## RbVB2O6 [#9]
r2SCAN results
conventional cell volume: 529.6 Å³
number of atoms in the cell: 40

## Cd5S3SeTe [#160]
r2SCAN+D3(BJ)-ATM results
conventional cell volume (hexagonal axes): 825.5 Å³
number of atoms in the cell: 30
volume per atom: 27.52 Å³

## In4Al3As2Sb5 [R3m]
r2SCAN results
conventional cell volume (hexagonal axes): 1291 Å³
number of atoms in the cell: 42
volume per atom: 30.74 Å³

## NiSe2 [Pa-3]
PBE results
conventional cell volume (Z = 4): 209.4 Å³

## YCu [Pm-3m]
r2SCAN results
conventional cell volume: 41.54 Å³
number of atoms in the cell: 2

## ScAgNiGa [P-6m2]
r2SCAN results
conventional cell volume (Z = 2): 131.0 Å³
volume per atom: 16.37 Å³

## Li5NSe [P-6m2]
r2SCAN+rVV10 results
conventional cell volume: 85.12 Å³
number of atoms in the cell: 7
volume per atom: 12.16 Å³

## W2CoNi [P4/mmm]
PBE results
remark: not the ground state
conventional cell volume: 53.89 Å³
number of atoms in the cell: 4